Calculated properties

Within LDA, calcium peroxide (No. 71) is found to have a unit-cell volume (6 atoms) of 71.76 Å³.

CoTa<sub>2</sub>W (No. 166) was studied in PBEsol, where its unit cell volume (hexagonal axes) equals 186.7 Å³ and its number of atoms in the cell equals 12.

Within r²SCAN, LuAsTe (Pnma) is found to have a volume of the unit cell of 290.2 Å³ and a number of formula units Z of 4.

Within SevenNet-l3i5 (machine-learned potential), CdZnS2 (P-4m2) is found to have a cell volume V of 92.17 Å³ and a number of atoms in the cell of 4.